Computed values

Within DFT (r2SCAN), AlWB MAB phase is found to have a hull distance of 0.0 meV per atom, an energy of cohesion of 6.24 eV atom⁻¹, an electronic density of states at the Fermi level N(EF) of 0.19 per eV per atom, a band value of the electronic specific heat coefficient of 1.35 mJ/(mol K²), a calculated density of 10.64 g/cc and a formation enthalpy with spin-orbit coupling of -0.302 eV atom⁻¹.